DFT results

Q: What does DFT (r2SCAN) give for AgIr3O8 (space group P2, No. 3)?
A: The formation energy from the elements is -0.66 eV atom⁻¹.

Task: estimate the hybrid DFT (HSE06) result for a magnesium substitutional on praseodymium (Mg_Pr) in orthorhombic PrBO3 (remark: 4f levels left out).
Answer: charge-state transition level (+/−) referenced to the VBM 0.99 eV and charge-state transition level (+/−) under the CBM 5.35 eV

Q: What does DFT (r2SCAN) give for Ca8AgGa2 (space group C2/m)?
A: The σ_abs/V for a small spherical nanoparticle in water at λ = 400–700 nm is 33 μm²/μm³ and the σ_abs/V for a small spherical nanoparticle in water at λ = 700–1350 nm is 6.7 μm²/μm³.

Q: What does DFT (r2SCAN) give for RbCr5Se8 (space group C2/m) (at 600 K)?
A: The a-axis lattice thermal conductivity of a single 100 nm grain is 0.81 W/(m K), the lattice thermal conductivity κ_L of an individual 100 nm crystallite along the b axis is 1.8 W/(m K) and the κ_L along c in a single 100 nm grain is 0.61 W/(m K).

Q: What does r2SCAN with hybrid band edges give for amorphous Al0.5La0.5O0.91N0.39/4H-SiC (remark: a learned potential made the glass)?
A: The valence band offset (barrier for holes) is 0.655 eV.

Q: What does r2SCAN+U give for Tm5V2O12 (space group C2/m, No. 12)?
A: The valence-band separation E_v1 − E_v2 within the VBM spin channel is 0.68 eV.

Task: estimate the DFT (r2SCAN) result for Sc5IrAu4 (space group P4/mmm).
Answer: 3d orbital population per Sc atom (occupied states) 1.8, band center ε_3d − E_F of occupied Sc states -2.62 eV, 5d orbital population per Ir atom (occupied states) 8.2, band center ε_5d − E_F of occupied Ir states -3.08 eV, 5d orbital population per Au atom (occupied states) 9.6 and band center ε_5d − E_F of occupied Au states -5.22 eV

Q: What does r2SCAN+rVV10 give for Y6GaSb2 (space group P-62m, No. 189)?
A: The net magnetization is 0.66 μB per atom.